{"compound": "non-crystalline 89GeO2·11TiO2", "method": "r2SCAN+rVV10", "remark": "a learned potential made the glass", "phonon contribution to the entropy at room temperature [k_B per atom]": 2.33, "vibrational zero-point energy [meV per atom]": 78.7}
{"compound": "Ti2V4Ga3C3", "space_group": "C2/c", "method": "DFT-r2SCAN", "distance to the convex hull [meV per atom]": 0.0, "cohesive energy [eV atom⁻¹]": 5.64, "DOS at EF [per eV per atom]": 0.43, "unenhanced Sommerfeld coefficient γ [mJ/(mol K²)]": 12.2, "density [g/cm3]": 6.14}